Computed values

Sn2Pb2SeTe3 [Cmmm] by r2SCAN meta-GGA -> unit-cell volume (16 atoms) 517.7 Å³, volume per atom 32.35 Å³
TaCrSr2O6 [P4/mcc] by PET-OMat-S (machine-learned potential) (remark: not the ground state) -> unit-cell volume 255.5 Å³, number of atoms in the cell 20
Fe8V3Mg [R3m] by GGA-PBEsol (remark: doubtful) -> unit-cell volume (hexagonal axes) 420.4 Å³, number of formula units Z 3
Gd3ScS6 [Pmn21] by GGA-PBE -> unit-cell volume 424.4 Å³, number of formula units Z 2, volume per atom 21.22 Å³
Al5ZnAs6 [P31m] by r2SCAN meta-GGA -> unit-cell volume (12 atoms) 273.7 Å³, volume per atom 22.81 Å³
InCs2Cl5 [P4/mmm] by GGA-PBEsol -> unit-cell volume (8 atoms) 277.0 Å³, volume per atom 34.62 Å³
Au3Mg [Pm-3m] by DFT-LDA -> unit-cell volume (4 atoms) 66.10 Å³, volume per atom 16.53 Å³
hcp Cd [P63/mmc] by r2SCAN meta-GGA -> unit-cell volume (2 atoms) 43.80 Å³
CrP2 (chromium diphosphide) [Pnnm] by r2SCAN+rVV10 -> unit-cell volume (6 atoms) 89.82 Å³
FeLiSe2 [I-42d] by r2SCAN meta-GGA -> unit-cell volume (Z = 4) 368.8 Å³
Al2GaPAs2 [P3m1] by DFT-LDA -> unit-cell volume (6 atoms) 129.4 Å³
PbBe2S3 [P-3m1] by GGA-PBEsol -> unit-cell volume 95.24 Å³, number of atoms in the cell 6
Ga4C [Pm-3m] by MACE-MPA-0 (machine-learned potential) -> unit-cell volume (5 atoms) 79.36 Å³
GaIn4P3As2 [P1] by GGA-PBE -> unit-cell volume 264.3 Å³, number of formula units Z 1
SnPO4Cl [C2/c] by r2SCAN meta-GGA -> unit-cell volume 413.3 Å³, number of atoms in the cell 28
CdO [P63mc] by SevenNet-l3i5 (machine-learned potential) -> unit-cell volume (Z = 6) 205.6 Å³, volume per atom 17.13 Å³